DFT results

crystal	symmetry	theory	result
RuZnGaAl	F-43m	LDA	unit-cell volume 214.8 Å³; number of formula units Z 4
YAl$_3$N$_4$	#121	PBEsol	unit-cell volume 192.6 Å³; number of formula units Z 2; volume per atom 12.04 Å³
InB$_4$P$_5$	#160	PET-OMat-S (machine-learned potential)	unit-cell volume (hexagonal axes, 30 atoms) 432.1 Å³
InB$_4$NAs$_4$	#160	PBE0	unit-cell volume (hexagonal axes, Z = 3) 421.8 Å³